Computed values

* Ca4CuIn3 (P4/mmm): DFT (r2SCAN) interband contribution to ε2 at 3 eV 7.5, interband contribution to ε2 at 5 eV 4.2
* La8As3PS4 (R-3m): r2SCAN+rVV10 interband contribution to ε2 at 3 eV 5.4, interband contribution to ε2 at 5 eV 6.9